Simulation summary

1. Dy2V2O7 (space group Fd-3m): DFT-r2SCAN average C_abs/V of a small sphere in water (λ = 400–700 nm) 3.8 μm² per μm³